Simulation summary

[r2SCAN meta-GGA] B2 TiCo: net moment = 0.89 μB/formula unit
[r2SCAN-L] vanadium monoselenide [P6₃/mmc, no. 194] (remark: not the ground state): total magnetic moment = 2.84 μB/formula unit